[r2SCAN+D4] rhombohedral La₂GeI₂ [R-3m]: unit cell volume (hexagonal axes, Z = 3) = 572.0 Å³, volume per atom = 38.13 Å³
[rigid-ion Morse (force field)] cubic SrTiO3 [Pm-3m]: unit cell volume = 60.36 Å³, number of atoms in the cell = 5
[r2SCAN meta-GGA] LiThNSe [R-3m]: unit cell volume (hexagonal axes) = 459.4 Å³, number of atoms in the cell = 24
[r2SCAN meta-GGA] cubic Pb₄TeS₃ [Pm-3m]: unit cell volume = 230.3 Å³, number of atoms in the cell = 8
[DFT (PBE)] PtAl4 [Ccce]: unit cell volume (Z = 4) = 357.7 Å³, volume per atom = 17.89 Å³
[r2SCAN meta-GGA] rhombohedral CdNi₂Ba [R-3m]: unit cell volume (hexagonal axes) = 274.6 Å³, number of atoms in the cell = 12, volume per atom = 22.88 Å³
[r2SCAN meta-GGA] tetragonal AlNbRu₂ [P4/mmm]: unit cell volume (4 atoms) = 58.32 Å³
[r2SCAN meta-GGA] orthorhombic lead(IV) oxide [Pnma]: unit cell volume (12 atoms) = 160.0 Å³
[r2SCAN meta-GGA] Sr3Ni2H9 [P-3m1]: unit cell volume = 151.5 Å³, number of atoms in the cell = 14, volume per atom = 10.82 Å³
[vdW-DF3-opt1] Nb2WRu4Co [C2/m]: unit cell volume = 229.4 Å³, number of atoms in the cell = 16
[PET-OMat-S (machine-learned potential)] orthorhombic SnGe₆SeS₄Te₂ [Imm2]: unit cell volume = 691.3 Å³, number of formula units Z = 2
[rev-vdW-DF2] trigonal HfSSe [P3m1]: unit cell volume (9 atoms) = 208.4 Å³, volume per atom = 23.15 Å³